Computed values

Formula & Symmetry & Theory & Result \\
\hline
calcium bismuth oxide (CaBi$_{2}$O$_{6}$) & P-31m, trigonal & hybrid DFT (HSE06) & computed band-gap energy 2.63 eV \\
barium iron niobium oxide (Ba$_{3}$FeNb$_{2}$O$_{9}$) & C2/m, monoclinic & r2SCAN+U and HSE06 & ion-clamped dielectric constant 4.68; vibrational part of the static dielectric constant 37.9; refractive index (RI) 2.16; n$_{max}$ − n$_{min}$ 0.037; reflectance R (hν < E$_{g}$) 0.135; α$_{e}$ 27.3 Å³ per formula unit \\